Computed values

With PBEsol, we obtain for Al4NSb3 (#215) a unit cell volume (Z = 1) of 183.4 Å³.